First-principles data

Sc2Au2Sn [#127], neutral vacant Sn site, Sn-rich / DFT-r2SCAN (remark: Another defect let the crystal relax to a form that is 11 meV per atom lower, so the crystal is unstable at 0 K, and these numbers are for the undistorted form) / formation energy before relaxation: 2.22 eV / change in net magnetisation: 0.0 μ_B